Calculated properties

compound; space group; system; functional; remark; result
rhombohedral HgGa₂SnCl₈; R3̄m; -; r2SCAN+rVV10; -; "electrons per atom (filled shells, Hg 5d) 10; band centre from the valence band top (filled shells, Hg 5d) -3.67 eV; electrons per atom (filled shells, Ga 4s) 0.9; band centre from the valence band top (filled shells, Ga 4s) -9.45 eV; electrons per atom (filled shells, Ga 4p) 1.5; electrons per atom (filled shells, Sn 5s) 2.0"
inverse spinel Zn2SnO4; Imma; -; r2SCAN; -; "electron Frohlich coupling 1.09; electron polaron binding 75 meV; electron polaron mass 0.30 m_e; hole Frohlich coupling 3.86; hole polaron binding 277 meV; mean longitudinal polar phonon 67 meV"
rhombohedral MgMnIn₄S₈; R3m; -; r2SCAN; without LO-TO splitting; highest zone-center phonon frequency 357 cm⁻¹
tetragonal Ti₄ZnGa₅; P4/m; -; r2SCAN; -; "interband ε2 (3 eV) 16; interband ε2 (5 eV) 15"
monoclinic Li₃GaAl₂O₆; C2/m; -; r2SCAN; -; "electrons per atom (filled shells, O 2p) 5.2; band centre from the valence band top (filled shells, O 2p) -2.20 eV"
Tl2HgTeSe; P21/m; -; r2SCAN+rVV10; -; "energy above hull 5 meV/atom; cohesive energy 2.45 eV/atom; density 8.72 g/cm³; formation energy with spin-orbit coupling -0.280 eV/atom"
tetragonal Ga₂Al₄P₃Sb₃; P4̄m2; -3.6% biaxial strain in the (001) plane; TASK; -; mean electron effective mass 0.27 electron masses
LaHfRh2; P4/mmm; -; r2SCAN; -; "colour CIELAB (L*) 78; colour CIELAB (a*) -1; colour CIELAB (b*) 10; colour CIELAB (C*) 10"
PtSTe on PtS2; -; -; r2SCAN+rVV10; -; "binding energy 15.3 meV/Å²; spacing 3.55 Å; interface dipole -0.317 eV"
Y3PBi2; P-3m1; -; r2SCAN+SOC; -; formation energy -1.34 eV per atom
Fd-3m ZrW2(111) on P-3m1 Mg3Sb2(0001); -; -; r2SCAN+rVV10; this method failed a lab check: work of separation; work of separation 3.12 J/m²
cubic Ba₂ZnRhO₆; Fm3̄m; -; r2SCAN; -; bulk modulus 137 GPa
monoclinic CdZn₅S₅Se; Cm; V_S× center (site 2 of 5), 36-atom cell; HSE06; -; "calculated widest gap near the Fermi level 2.600 eV; calculated gap between filled and empty levels 2.600 eV"
Li2Tl2USe4; C2/m; -; HSE06; -; calculated band gap 2.11 eV
Li6Hf2ZrN6; P-31m; -; r2SCAN; -; "field gradient Vzz (N) 0.38 ×10²¹ V/m²; field gradient's asymmetry (N) 0.59; quadrupole coupling size (N) 0.190 MHz; highest NQR line (N) 0.171 MHz"
LaAl3; Cmcm; -; r2SCAN; -; mean Bader charge (La) 1.33 e
rhombohedral Ca₂Co₃Au; R3̄m; -; HSE06; -; lowest optical phonon at the zone centre (negative if imaginary) 97.91 cm⁻¹
rhombohedral CsTl(SO₄)₂; R3̄; -; HSE06; -; "calculated least direct gap 4.42 eV; calculated band gap with spin-orbit coupling 4.32 eV; calculated least direct gap with spin-orbit coupling 4.42 eV"
Ca3PbS4; Pmmm; -; r2SCAN; -; "electron density of states mass 0.81 m_e; effective density of conduction states at 300 K 1.8e+19 per cm³; distance to the next conduction band 0.09 eV; hole mass 0.39 m_e; hole density of states mass 0.48 m_e; effective density of valence states at 300 K 8.2e+18 per cm³"
monoclinic ordered CuGa₀.₅Al₀.₅SeS; C2; V_Al center; HSE06; -; "transition level above valence band (0/-1) 0.08 eV; transition level below conduction band (0/-1) 2.09 eV; transition level above valence band (-1/-2) 0.86 eV; transition level below conduction band (-1/-2) 1.31 eV; transition level above valence band (-2/-3) 1.41 eV; transition level below conduction band (-2/-3) 0.76 eV"
trigonal Ca₂MnI₆; P3̄1m; ultrathin sheet, 1 layer; rVV10; -; cleavage energy 0.24 J/m²
Ca₀.₅Pb₀.₅Zr₀.₂₅Hf₀.₇₅O₃/La₀.₅Bi₀.₅Sc₀.₅Lu₀.₅O₃ heterojunction, coherently strained to (001)-oriented La₀.₅Bi₀.₅Sc₀.₅Lu₀.₅O₃; -; -; a dielectric-dependent hybrid + SOC; -; "hole barrier from the first layer into the second 0.144 eV; calculated first layer's gap 4.431 eV; calculated second layer's gap 3.942 eV"
monoclinic ZnP₃O₉; Cc; -; r2SCAN; -; "elastic constant (C11) 87.2 GPa; elastic constant (C12) 26.3 GPa; elastic constant (C13) 15.1 GPa; elastic constant (C22) 85.7 GPa; elastic constant (C23) 27.9 GPa; elastic constant (C33) 65.7 GPa"
hexagonal Cs₃Cr₂Br₉; P6₃/mmc; -; r2SCAN+U+rVV10; -; "electron density of states mass 3.4 m_e; effective density of conduction states at 300 K 1.6e+20 per cm³; distance to the next conduction band of its spin 0.00 eV; hole mass 3.6 m_e; hole density of states mass 2.8 m_e; effective density of valence states at 300 K 1.2e+20 per cm³"
Ti6TaIn5; Cmmm; -; r2SCAN; -; resistivity times mean free path along worst axis 76.0 ×10⁻¹⁶ Ω m²
tetragonal Nb₆WRh; I4/mmm; -; r2SCAN; -; "electrons per atom (filled shells, Nb 4d) 4.2; band centre from the Fermi level (filled shells, Nb 4d) -2.09 eV; electrons per atom (filled shells, W 5d) 5.0; band centre from the Fermi level (filled shells, W 5d) -2.15 eV; electrons per atom (filled shells, Rh 4d) 8.1; band centre from the Fermi level (filled shells, Rh 4d) -3.39 eV"
cubic LiAlCr₄S₈; F4̄3m; -; r2SCAN; -; bulk modulus 83 GPa
Ti2Rh; I4/mmm; -; AM05; -; volume 14.8 Å³ per atom
tetragonal LiCuPdCl₆; P4₂nm; -; r2SCAN shifted to the HSE06 gap; -; "refractive index at long wavelengths 2.63; electronic permittivity 6.94; refractive index at 589 nm 2.38; birefringence at long wavelengths 0.212; birefringence at 589 nm 1.080; onset of direct absorption at 1 per μm 1.54 eV"
AuSbTe; C2/c; -; GW (G0W0 from HSE06); -; "calculated least direct gap 0.75 eV; quasiparticle weight at conduction bottom 0.78; calculated band gap with spin-orbit coupling 0.46 eV; calculated least direct gap with spin-orbit coupling 0.69 eV"
triclinic RbKSnSe₂S; P1̄; -; HSE06; -; calculated band gap 2.90 eV
wurtzite GaN; P6₃mc; (C_Ga + Mn_Ga) complex; HSE06; shallow levels aren't counted; "highest stable charge 3 e; lowest stable charge 0 e"